Calculated properties

With DFT-HSE06, we obtain for Fe₂NiSn (P4/mmm) a volume of the conventional unit cell (Z = 1) of 56.56 Å³ and a volume per atom of 14.14 Å³. With PET-OMat-S (machine-learned potential), we obtain for Ta₅Mn₄Co (P4/mmm) a volume of the conventional unit cell of 143.7 Å³ and a number of formula units Z of 1. Calculations on LaAgOSe (P4/nmm) with DFT-HSE06 yield a volume of the conventional unit cell of 160.5 Å³ and a number of formula units Z of 2. Calculations on RbLiSO₃·2H₂O (Cm) with DFT-r2SCAN yield a volume of the conventional unit cell of 284.9 Å³, a number of formula units Z of 2 and a volume per atom of 11.87 Å³.